r2SCAN+rVV10 predicts that La$_3$SbPN (No. 11) has a formation energy of -1.57 eV per atom.
HSE06 hybrid DFT predicts that a substitutional germanium impurity at the aluminum site paired with a nitrogen interstitial (Ge$_{Al}$–N$_{i}$) in wurtzite AlN has a transition level above valence band (+2/+1) of 1.35 eV, a transition level below conduction band (+2/+1) of 4.25 eV, a transition level above valence band (+1/0) of 1.91 eV, a transition level below conduction band (+1/0) of 3.68 eV, a transition level above valence band (0/-2) of 4.53 eV and a transition level below conduction band (0/-2) of 1.07 eV.
r2SCAN meta-GGA gives MoFe$_{14}$Al (No. 65) a volume of 12.1 Å³ per atom.
DFT-LDA predicts that Ag$_5$Cu$_3$ (No. 123) (under uniaxial strain of -0.75% in the [110] direction) has a density of states within about 0.2 eV of the Fermi level of 0.273 states/eV per atom.
r2SCAN meta-GGA gives BaIrIn2 (R3m) a lattice constant a of 4.678 Å, a lattice constant c of 18.07 Å, a density of 8.135 g/cm³, a mean distance to the nearest neighbour of 2.900 Å and a shortest distance between two atoms of 2.727 Å.
r2SCAN meta-GGA predicts that Ti$_2$Mn$_2$GeAs (No. 26) has a bulk modulus of 104 GPa.
DFT (PBEsol) predicts that BaTiSe$_3$ (No. 140) has a formation energy of -1.48 eV per atom.
r2SCAN+rVV10 predicts that a film of hexagonal Nb$_5$N$_6$(10$\bar{1}$0) on tetragonal NbAs(001) has a shortest distance across of 2.12 Å.